| crystal | space group | case | functional | result |
|---|---|---|---|---|
| CuZnPdO4 | Imma | 300 K | r2SCAN | median mean free path (MFP) of heat-conducting phonons 160 nm; median v_g (heat carriers) 3.0 km/s; median lifetime of the phonons responsible for heat conduction 43 ps |
| C14H11BrN2O4 | P-1 | - | r2SCAN+rVV10 | volume per atom 9.8 Å³/atom |